DFT results

We ran r2SCAN+rVV10 on RbCdGeAs2 (P-1, #2) and found that its cell volume V (Z = 4) is 545.2 Å³ and its volume per atom is 27.26 Å³.
When VF2 (vanadium(II) fluoride) (P21212, #18) is calculated with r2SCAN+U, the cell volume V (18 atoms) is 220.0 Å³ and the volume per atom is 12.22 Å³.
When KBePO4 (potassium beryllium phosphate) (R3, #146) is calculated with r²SCAN, the cell volume V (hexagonal axes, 21 atoms) is 268.6 Å³ and the volume per atom is 12.79 Å³.
When InSnSb (P63mc, #186) is calculated with TM, the cell volume V (Z = 2) is 169.1 Å³.
When Co4Sn5 (P-4c2, #116) is calculated with r²SCAN, the cell volume V (Z = 4) is 643.7 Å³.
We ran PBE+U on PdCrO3 (C2/c) and found that its cell volume V is 682.2 Å³, its number of atoms in the cell is 60 and its volume per atom is 11.37 Å³.
We ran PET-MAD-S 1.6 (machine-learned potential) on Sn3Si3Ge2 (Cm, #8) and found that its cell volume V is 419.0 Å³ and its number of atoms in the cell is 16.
We ran GGA-PBEsol on CsRb3Ni2Bi4 (Amm2, #38) and found that its cell volume V is 707.4 Å³ and its number of formula units Z is 2.
We ran r²SCAN on Cu2BeSiTe4 (I-42m, #121) and found that its cell volume V (16 atoms) is 401.3 Å³ and its volume per atom is 25.08 Å³.
We ran r2SCAN+rVV10 on K3ScBr6 (C2/c, #15) and found that its cell volume V (40 atoms) is 1352 Å³.
When rock-salt TiC (Fm-3m) is calculated with LDA, the cell volume V (Z = 4) is 77.83 Å³.
When BaY3H6 (P-3m1, #164) is calculated with r²SCAN, the cell volume V (20 atoms) is 307.0 Å³ and the volume per atom is 15.35 Å³.